Simulation summary

With r2SCAN, we obtain for In2AsP [No. 115] a lattice thermal conductivity along a at 300 K by the Boltzmann equation in r2SCAN of 42.38 W/(m K), a lattice thermal conductivity along b at 300 K by the Boltzmann equation in r2SCAN of 42.38 W/(m K), a lattice thermal conductivity along c at 300 K by the Boltzmann equation in r2SCAN of 39.88 W/(m K), a free path beyond which half of the heat is carried at 300 K by the Boltzmann equation in r2SCAN of 1146.1 nm, a mean lattice thermal conductivity with one isotope of each element at 300 K by the Boltzmann equation in r2SCAN of 41.66 W/(m K) and a share of the heat-carrying phonons' scattering that is by four-phonon collisions at 300 K by the Boltzmann equation in r2SCAN of 29.9 %.
Calculations on ZnPt2O5 [No. 31] with r2SCAN yield a lattice thermal conductivity along a at 300 K by the Boltzmann equation in r2SCAN of 60.08 W/(m K), a lattice thermal conductivity along b at 300 K by the Boltzmann equation in r2SCAN of 11.28 W/(m K), a lattice thermal conductivity along c at 300 K by the Boltzmann equation in r2SCAN of 25.15 W/(m K), a free path beyond which half of the heat is carried at 300 K by the Boltzmann equation in r2SCAN of 72.2 nm, a mean lattice thermal conductivity with one isotope of each element at 300 K by the Boltzmann equation in r2SCAN of 33.85 W/(m K) and a share of the heat-carrying phonons' scattering that is by four-phonon collisions at 300 K by the Boltzmann equation in r2SCAN of 8.4 %.
Calculations on BeSnP2 [I-42d] with r2SCAN yield a lattice thermal conductivity along a at 300 K by the Boltzmann equation in r2SCAN of 36.88 W/(m K), a lattice thermal conductivity along b at 300 K by the Boltzmann equation in r2SCAN of 36.88 W/(m K), a lattice thermal conductivity along c at 300 K by the Boltzmann equation in r2SCAN of 32.99 W/(m K), a free path beyond which half of the heat is carried at 300 K by the Boltzmann equation in r2SCAN of 437.8 nm, a mean lattice thermal conductivity with one isotope of each element at 300 K by the Boltzmann equation in r2SCAN of 42.08 W/(m K) and a share of the heat-carrying phonons' scattering that is by four-phonon collisions in r2SCAN at 300 K of 6.8 %.
With r2SCAN, we obtain for Ca2InTaO6 [P21/c] a lattice thermal conductivity along a at 300 K by the Boltzmann equation in r2SCAN of 4.97 W/(m K), a lattice thermal conductivity along b at 300 K by the Boltzmann equation in r2SCAN of 4.71 W/(m K), a lattice thermal conductivity along c at 300 K by the Boltzmann equation in r2SCAN of 5.28 W/(m K), a free path beyond which half of the heat is carried at 300 K by the Boltzmann equation in r2SCAN of 36.5 nm, a mean lattice thermal conductivity with one isotope of each element at 300 K by the Boltzmann equation in r2SCAN of 5.01 W/(m K) and a share of the heat-carrying phonons' scattering that is by four-phonon collisions at 300 K by the Boltzmann equation in r2SCAN of 9.8 %.
Calculations on AgIn3Sb2Te2 [No. 115] with r2SCAN+rVV10 (remark: without scattering by electrons) yield a lattice thermal conductivity along a at 300 K by the Boltzmann equation in r2SCAN of 3.12 W/(m K), a lattice thermal conductivity along b at 300 K by the Boltzmann equation in r2SCAN of 3.12 W/(m K), a lattice thermal conductivity along c at 300 K by the Boltzmann equation in r2SCAN of 1.94 W/(m K), a mean lattice thermal conductivity with one isotope of each element at 300 K by the Boltzmann equation in r2SCAN of 2.73 W/(m K) and a lattice thermal conductivity in its best direction at 300 K by the Boltzmann equation in r2SCAN of 3.12 W/(m K).
Calculations on Zn2MoO4(SeO3) [No. 4] with r2SCAN yield a lattice thermal conductivity along a at 300 K by the Boltzmann equation in r2SCAN of 1.40 W/(m K), a lattice thermal conductivity along b at 300 K by the Boltzmann equation in r2SCAN of 1.07 W/(m K), a lattice thermal conductivity along c at 300 K by the Boltzmann equation in r2SCAN of 1.07 W/(m K), a free path beyond which half of the heat is carried at 300 K by the Boltzmann equation in r2SCAN of 11.9 nm, a mean lattice thermal conductivity with one isotope of each element at 300 K by the Boltzmann equation in r2SCAN of 1.19 W/(m K) and a share of the heat-carrying phonons' scattering that is by four-phonon collisions at 300 K by the Boltzmann equation in r2SCAN of 24.9 %.
Calculations on LiAlS2 [Pna21] with r2SCAN yield a lattice thermal conductivity along a at 300 K by the Boltzmann equation in r2SCAN of 16.57 W/(m K), a lattice thermal conductivity along b at 300 K by the Boltzmann equation in r2SCAN of 15.63 W/(m K), a lattice thermal conductivity along c at 300 K by the Boltzmann equation in r2SCAN of 18.48 W/(m K), a free path beyond which half of the heat is carried at 300 K by the Boltzmann equation in r2SCAN of 143.2 nm, a mean lattice thermal conductivity with one isotope of each element at 300 K by the Boltzmann equation in r2SCAN of 17.11 W/(m K) and a share of the heat-carrying phonons' scattering that is by four-phonon collisions at 300 K by the Boltzmann equation in r2SCAN of 11.0 %.
With r2SCAN+rVV10, we obtain for Sb2TeI [No. 166] a lattice thermal conductivity along a at 300 K by the Boltzmann equation in r2SCAN of 3.38 W/(m K), a lattice thermal conductivity along b at 300 K by the Boltzmann equation in r2SCAN of 3.38 W/(m K), a lattice thermal conductivity along c at 300 K by the Boltzmann equation in r2SCAN of 0.35 W/(m K), a free path beyond which half of the heat is carried at 300 K by the Boltzmann equation in r2SCAN of 17.0 nm, a mean lattice thermal conductivity with one isotope of each element at 300 K by the Boltzmann equation in r2SCAN of 2.39 W/(m K) and a share of the heat-carrying phonons' scattering that is by four-phonon collisions at 300 K by the Boltzmann equation in r2SCAN of 14.2 %.
Calculations on CuBe3AlO5 [No. 186] with r2SCAN yield a lattice thermal conductivity along a at 300 K by the Boltzmann equation in r2SCAN of 109.53 W/(m K), a lattice thermal conductivity along b at 300 K by the Boltzmann equation in r2SCAN of 109.53 W/(m K), a lattice thermal conductivity along c at 300 K by the Boltzmann equation in r2SCAN of 49.29 W/(m K), a free path beyond which half of the heat is carried at 300 K by the Boltzmann equation in r2SCAN of 50.6 nm, a mean lattice thermal conductivity with one isotope of each element at 300 K by the Boltzmann equation in r2SCAN of 92.40 W/(m K) and a share of the heat-carrying phonons' scattering that is by four-phonon collisions at 300 K by the Boltzmann equation in r2SCAN of 4.8 %.
Calculations on Sr2CaAlO4F [Fmmm] with r2SCAN yield a lattice thermal conductivity along a at 300 K by the Boltzmann equation in r2SCAN of 2.31 W/(m K), a lattice thermal conductivity along b at 300 K by the Boltzmann equation in r2SCAN of 2.42 W/(m K), a lattice thermal conductivity along c at 300 K by the Boltzmann equation in r2SCAN of 2.38 W/(m K), a free path beyond which half of the heat is carried at 300 K by the Boltzmann equation in r2SCAN of 8.6 nm, a mean lattice thermal conductivity with one isotope of each element at 300 K by the Boltzmann equation in r2SCAN of 2.37 W/(m K) and a share of the heat-carrying phonons' scattering that is by four-phonon collisions at 300 K by the Boltzmann equation in r2SCAN of 17.1 %.
With r2SCAN, we obtain for SrLu2S4 [Pnma] a lattice thermal conductivity along a at 300 K by the Boltzmann equation in r2SCAN of 1.91 W/(m K), a lattice thermal conductivity along b at 300 K by the Boltzmann equation in r2SCAN of 4.50 W/(m K), a lattice thermal conductivity along c at 300 K by the Boltzmann equation in r2SCAN of 2.45 W/(m K), a free path beyond which half of the heat is carried at 300 K by the Boltzmann equation in r2SCAN of 40.1 nm, a mean lattice thermal conductivity with one isotope of each element at 300 K by the Boltzmann equation in r2SCAN of 2.97 W/(m K) and a share of the heat-carrying phonons' scattering that is by four-phonon collisions at 300 K by the Boltzmann equation in r2SCAN of 5.7 %.
Calculations on AgCuCdSiSe4 [No. 82] with r2SCAN yield a lattice thermal conductivity along a at 300 K by the Boltzmann equation in r2SCAN of 1.22 W/(m K), a lattice thermal conductivity along b at 300 K by the Boltzmann equation in r2SCAN of 1.22 W/(m K), a lattice thermal conductivity along c at 300 K by the Boltzmann equation in r2SCAN of 1.01 W/(m K), a free path beyond which half of the heat is carried at 300 K by the Boltzmann equation in r2SCAN of 45.4 nm, a mean lattice thermal conductivity with one isotope of each element at 300 K by the Boltzmann equation in r2SCAN of 1.16 W/(m K) and a share of the heat-carrying phonons' scattering that is by four-phonon collisions at 300 K by the Boltzmann equation in r2SCAN of 21.9 %.
Calculations on CdIn4P4Se [No. 160] with r2SCAN yield a lattice thermal conductivity along a at 300 K by the Boltzmann equation in r2SCAN of 16.08 W/(m K), a lattice thermal conductivity along b at 300 K by the Boltzmann equation in r2SCAN of 16.08 W/(m K), a lattice thermal conductivity along c at 300 K by the Boltzmann equation in r2SCAN of 9.42 W/(m K), a free path beyond which half of the heat is carried at 300 K by the Boltzmann equation in r2SCAN of 123.6 nm, a mean lattice thermal conductivity with one isotope of each element at 300 K by the Boltzmann equation in r2SCAN of 14.04 W/(m K) and a share of the heat-carrying phonons' scattering that is by four-phonon collisions at 300 K by the Boltzmann equation in r2SCAN of 20.5 %.
Calculations on PrGaO3 (praseodymium gallate) [No. 62] with r2SCAN yield a lattice thermal conductivity along a at 300 K by the Boltzmann equation in r2SCAN of 5.08 W/(m K), a lattice thermal conductivity along b at 300 K by the Boltzmann equation in r2SCAN of 5.77 W/(m K), a lattice thermal conductivity along c at 300 K by the Boltzmann equation in r2SCAN of 6.56 W/(m K), a free path beyond which half of the heat is carried at 300 K by the Boltzmann equation in r2SCAN of 43.6 nm, a mean lattice thermal conductivity with one isotope of each element at 300 K by the Boltzmann equation in r2SCAN of 5.83 W/(m K) and a share of the heat-carrying phonons' scattering that is by four-phonon collisions at 300 K by the Boltzmann equation in r2SCAN of 5.1 %.